Calculated properties

ThC (P6$_{3}$/mmc) by r2SCAN -> magnetic moment 0.00 μB/formula unit
Zn$_{5}$Ga$_{16}$Si$_{3}$As$_{24}$ (P2) by r2SCAN -> magnetic moment 0.00 μB/formula unit